Simulation summary

[r²SCAN] AuIr₂Mg₈ (space group C2/m): minimum magnesium–iridium bond distance d_min = 2.65 angstrom, minimum magnesium–gold bond distance d_min = 2.76 angstrom
[r²SCAN+rVV10] CeCl₈CuNa₂ (space group P1̄): minimum copper–chlorine bond distance d_min = 2.25 angstrom, minimum cerium–chlorine bond distance d_min = 2.59 angstrom, minimum sodium–chlorine bond distance d_min = 2.72 angstrom
[r²SCAN+rVV10] KScSnBr6 (space group P-31c): minimum scandium–bromine bond distance d_min = 2.66 angstrom, minimum tin–bromine bond distance d_min = 2.96 angstrom, minimum potassium–bromine bond distance d_min = 3.22 angstrom
[r²SCAN] Pt5GeP (space group P4/mmm): minimum platinum–phosphorus bond distance d_min = 2.43 angstrom, minimum platinum–germanium bond distance d_min = 2.76 angstrom
[r²SCAN] Ag₉In₃Sr₂ (space group Cmcm): first-neighbor distance r(Ag–Ag) = 2.76 angstrom, minimum silver–indium bond distance d_min = 2.80 angstrom, minimum strontium–silver bond distance d_min = 3.31 angstrom
[r²SCAN] U4CoGa12 (space group Im-3m): minimum cobalt–gallium bond distance d_min = 2.41 angstrom, first-neighbor distance r(Ga–Ga) = 2.84 angstrom, minimum uranium–gallium bond distance d_min = 3.02 angstrom
[r²SCAN] V3Ni4Ga2 (space group P-3m1): minimum nickel–gallium bond distance d_min = 2.43 angstrom, minimum vanadium–nickel bond distance d_min = 2.46 angstrom
[r²SCAN+rVV10] C₁₆H₁₆CuN₂O₁₀ (space group P1̄): minimum hydrogen–oxygen bond distance d_min = 0.98 angstrom, minimum hydrogen–carbon bond distance d_min = 1.08 angstrom, minimum nitrogen–oxygen bond distance d_min = 1.23 angstrom, minimum carbon–oxygen bond distance d_min = 1.24 angstrom, first-neighbor distance r(C–C) = 1.37 angstrom, minimum copper–oxygen bond distance d_min = 1.94 angstrom
[r²SCAN+rVV10] selenium (space group P2₁2₁2₁): first-neighbor distance r(Se–Se) = 2.34 angstrom
[r²SCAN] AuMn₂NRh (space group P4/mmm): minimum manganese–nitrogen bond distance d_min = 1.99 angstrom, minimum rhodium–nitrogen bond distance d_min = 2.05 angstrom, minimum rhodium–gold bond distance d_min = 2.82 angstrom
[r²SCAN] Y3Cu2Au4 (space group C2/m): minimum copper–gold bond distance d_min = 2.53 angstrom, minimum yttrium–gold bond distance d_min = 3.06 angstrom
[r²SCAN] AlW (space group P4/nmm): first-neighbor distance r(W–W) = 2.67 angstrom, first-neighbor distance r(Al–Al) = 2.71 angstrom
[r²SCAN] Ir₄Nb₃Zn (space group P4/mmm): minimum iridium–zinc bond distance d_min = 2.64 angstrom, minimum niobium–iridium bond distance d_min = 2.74 angstrom
[r²SCAN+rVV10] Br₈RbTaTl₂ (space group P2/m): minimum tantalum–bromine bond distance d_min = 2.49 angstrom, minimum thallium–bromine bond distance d_min = 3.04 angstrom, minimum rubidium–bromine bond distance d_min = 3.51 angstrom
[r²SCAN] Fe₂Ni₉Rh (space group P4/mmm): minimum iron–nickel bond distance d_min = 2.48 angstrom, first-neighbor distance r(Ni–Ni) = 2.48 angstrom, minimum nickel–rhodium bond distance d_min = 2.50 angstrom
[r²SCAN] La2CoCu3 (space group Pmm2): minimum cobalt–copper bond distance d_min = 2.43 angstrom, first-neighbor distance r(Cu–Cu) = 2.45 angstrom, minimum lanthanum–cobalt bond distance d_min = 3.00 angstrom, minimum lanthanum–copper bond distance d_min = 3.04 angstrom